Simulation summary

MnLaLiO4 (space group P4/nmm) | PBE+U | unit-cell volume: 168.1 Å³ | number of formula units Z: 2
zinc metasilicate (ZnSiO3) (space group C2/m) | rigid-ion Morse (force field) (remark: doubtful: it relaxed to a cell whose proportions differ from the given one's by over 8%) | volume of the conventional unit cell: 215.8 Å³ | number of formula units Z: 4
Li2TiWO6 (space group R3) | vdW-DF-cx | unit cell volume (hexagonal axes, 30 atoms): 304.1 Å³ | volume per atom: 10.14 Å³
LaGeSbO6 (space group P312) | r²SCAN+rVV10 | unit cell volume: 118.4 Å³ | number of formula units Z: 1
ZnFe3C (space group R-3m) | DFT (r2SCAN) | cell volume (hexagonal axes, Z = 3): 169.9 Å³ | volume per atom: 11.33 Å³
rocksalt magnesium selenide (space group Fm-3m) | DFT (LDA) | unit cell volume (8 atoms): 156.7 Å³
AgPd6Fe2 (space group C2/m) | EAM (force field) | unit cell volume (Z = 2): 257.0 Å³ | volume per atom: 14.28 Å³
zincblende indium phosphide (space group F-43m) | CHGNet 0.3.0 (machine-learned potential) | unit cell volume: 211.4 Å³ | number of formula units Z: 4
Hg4Mg2Se5S (space group P1) | DFT (r2SCAN) | cell volume: 333.3 Å³ | number of formula units Z: 1
ZrB12 (space group Fm-3m) | TM | cell volume (52 atoms): 397.7 Å³ | volume per atom: 7.648 Å³
Cd2SSe (space group P-4m2) | PET-OMat-S (machine-learned potential) | unit cell volume: 111.9 Å³ | number of atoms in the cell: 4 | volume per atom: 27.97 Å³
PdHfGe (space group Pnma) | DFT (r2SCAN) | cell volume V: 200.5 Å³ | number of atoms in the cell: 12 | volume per atom: 16.70 Å³
Au5Ge (space group P-1) | DFT (r2SCAN) | unit cell volume (6 atoms): 106.0 Å³
Ag3Te4Cl (space group R3m) | r²SCAN+rVV10 | unit cell volume (hexagonal axes): 766.6 Å³ | number of formula units Z: 3
ordered BaS0.8Te0.2 (space group Immm) | hybrid DFT (HSE06) | unit cell volume (20 atoms): 699.6 Å³ | volume per atom: 34.98 Å³
ZnLi2F4 (space group I4/mmm) | DFT (r2SCAN) | unit cell volume (Z = 2): 165.1 Å³
Cd4S3Se (space group P3m1) | PET-OMAD-S+D3(BJ) (machine-learned potential) | unit cell volume (8 atoms): 198.4 Å³
HfZnO3 (space group Pc) | DFT (r2SCAN) | unit-cell volume (80 atoms): 915.2 Å³
PtSr2GeO6 (space group R-3) | DFT (r2SCAN) | unit cell volume (hexagonal axes, 30 atoms): 354.0 Å³ | volume per atom: 11.80 Å³
InMgCl3 (space group Pm-3m) | DFT (r2SCAN) | cell volume V (5 atoms): 123.0 Å³
Ga3Al5As4Sb4 (space group Pm) | DFT-PBEsol | unit cell volume: 415.1 Å³ | number of formula units Z: 1
rhenium diboride (ReB2) (space group R-3m) | PET-OMAD-S (machine-learned potential) | volume of the conventional unit cell (hexagonal axes, 18 atoms): 159.2 Å³
Ti15WS32 (space group R-3m) | r²SCANh | volume of the unit cell (hexagonal axes, Z = 3): 2831 Å³
bismuth monotelluride (BiTe) (space group P-3m1) | PBE+D3(BJ) | unit cell volume (12 atoms): 401.6 Å³
Li2ZrMoO6 (space group R3) | DFT-PBE | unit cell volume (hexagonal axes): 331.4 Å³ | number of atoms in the cell: 30
ordered Cd0.8Zn0.2S (space group R3m) | HSE06+D3 | unit cell volume (hexagonal axes, 30 atoms): 702.6 Å³
actinium sulfide (Ac2S3) (space group Pnma) | hybrid DFT (HSE06) | volume of the unit cell: 552.0 Å³ | number of atoms in the cell: 20
skutterudite Fe4CeP12 | DFT (r2SCAN) | cell volume V (34 atoms): 467.5 Å³
Cu3LaSb2 (space group P21/m) | r²SCAN+rVV10 | volume of the unit cell (12 atoms): 243.6 Å³
defect chalcopyrite mercury gallium telluride (space group I-4) | HSEsol | unit cell volume: 438.1 Å³ | number of formula units Z: 2
BiSrSe2F (space group P4/nmm) | r²SCAN+rVV10 | unit cell volume (Z = 2): 248.8 Å³
Hf4MgN5 (space group Immm) | HISS | volume of the conventional unit cell: 225.2 Å³ | number of formula units Z: 2